Calculated properties

Formula	Space group	Method	Result
La16Mg3Ni4Al	R3m	r2SCAN	electric field gradient (EFG) V_zz at magnesium nuclei -0.08 ×10²¹ V/m²; electric field gradient asymmetry η at the magnesium nucleus 0.68; absolute value of the nuclear quadrupole coupling constant of magnesium 0.379 MHz; highest ν_NQR(Mg) 0.106 MHz; electric field gradient (EFG) V_zz at aluminum nuclei 0.36 ×10²¹ V/m²; electric field gradient asymmetry η at the aluminum nucleus 0.00
Pd6Al2P	P-62m	r2SCAN	electric field gradient (EFG) V_zz at aluminum nuclei 1.99 ×10²¹ V/m²; electric field gradient asymmetry η at the aluminum nucleus 0.00; absolute value of the nuclear quadrupole coupling constant of aluminum 7.06 MHz; highest ν_NQR(Al) 2.12 MHz; electric field gradient (EFG) V_zz at phosphorus nuclei -0.50 ×10²¹ V/m²; electric field gradient asymmetry η at the phosphorus nucleus 0.00
CaFeNiGe2	I-4m2	r2SCAN	electric field gradient (EFG) V_zz at nickel nuclei 0.13 ×10²¹ V/m²; electric field gradient asymmetry η at the nickel nucleus 0.00; absolute value of the nuclear quadrupole coupling constant of nickel 0.499 MHz; highest ν_NQR(Ni) 0.249 MHz; electric field gradient (EFG) V_zz at germanium nuclei 7.41 ×10²¹ V/m²; electric field gradient asymmetry η at the germanium nucleus 0.58
TlMgMnCl5	C2/c	r²SCAN+U+rVV10	electric field gradient (EFG) V_zz at thallium nuclei 10.6 ×10²¹ V/m²; electric field gradient asymmetry η at the thallium nucleus 0.19; electric field gradient (EFG) V_zz at magnesium nuclei -1.20 ×10²¹ V/m²; electric field gradient asymmetry η at the magnesium nucleus 0.44; absolute value of the nuclear quadrupole coupling constant of magnesium 5.79 MHz; highest ν_NQR(Mg) 1.68 MHz
Ba2Ca2Mg15	R-3m	r2SCAN	electric field gradient (EFG) V_zz at barium nuclei 1.83 ×10²¹ V/m²; electric field gradient asymmetry η at the barium nucleus 0.00; absolute value of the nuclear quadrupole coupling constant of barium 10.4 MHz; highest ν_NQR(Ba) 5.21 MHz; electric field gradient (EFG) V_zz at calcium nuclei 4.37 ×10²¹ V/m²; electric field gradient asymmetry η at the calcium nucleus 0.00
Zr2Cu2SnSiAs2	P-4m2	r2SCAN	electric field gradient (EFG) V_zz at zirconium nuclei 0.86 ×10²¹ V/m²; electric field gradient asymmetry η at the zirconium nucleus 0.77; absolute value of the nuclear quadrupole coupling constant of zirconium 3.64 MHz; highest ν_NQR(Zr) 1.00 MHz; electric field gradient (EFG) V_zz at tin nuclei -19.6 ×10²¹ V/m²; electric field gradient asymmetry η at the tin nucleus 0.00
NaCaB5O9	P21/c	r2SCAN	electric field gradient (EFG) V_zz at sodium nuclei 1.01 ×10²¹ V/m²; electric field gradient asymmetry η at the sodium nucleus 0.19; absolute value of the nuclear quadrupole coupling constant of sodium 2.53 MHz; highest ν_NQR(Na) 1.27 MHz; electric field gradient (EFG) V_zz at calcium nuclei 3.47 ×10²¹ V/m²; electric field gradient asymmetry η at the calcium nucleus 0.22
ScIrPtGa	Pmmm	r2SCAN	electric field gradient (EFG) V_zz at scandium nuclei -2.60 ×10²¹ V/m²; electric field gradient asymmetry η at the scandium nucleus 0.51; absolute value of the nuclear quadrupole coupling constant of scandium 13.8 MHz; highest ν_NQR(Sc) 2.88 MHz; electric field gradient (EFG) V_zz at gallium nuclei -2.57 ×10²¹ V/m²; electric field gradient asymmetry η at the gallium nucleus 0.61